Calculated properties

HfSe5 (Cmcm, No. 63), scheme: MBD-FI, parts: layers
functional: HSE06 without dispersion (on r²SCAN+D4's structures)
exfoliation energy per unit area from dispersion-uncorrected HSE06: -0.5 meV/Å²